DFT results

[r2SCAN with spin–orbit coupling] Ba2ZnGe2O7 (space group P-421m), holes: Seebeck coefficient at 300 K (doping 1e+18 per cm³) = 635 μV/K, Seebeck coefficient at 300 K (doping 1e+19 per cm³) = 437 μV/K, Seebeck coefficient at 300 K (doping 1e+20 per cm³) = 243 μV/K